Computed values

r²SCAN+rVV10 predicts that LiBaInSb2 in I-4m2 has a unit cell volume of 297.5 Å³, a number of formula units Z of 2 and a volume per atom of 29.75 Å³.
r²SCAN gives tetragonal Ba$_2$O$_6$SnZr in P4/mmm a unit-cell volume of 144.9 Å³ and a number of formula units Z of 1.
GGA-PBEsol predicts that monoclinic Al$_3$O$_6$Sc in Pm has a unit cell volume of 146.1 Å³ and a number of atoms in the cell of 10.
r²SCAN predicts that orthorhombic Cu$_2$La$_2$Si$_3$ in Cmcm has a conventional cell volume of 547.4 Å³ and a number of atoms in the cell of 28.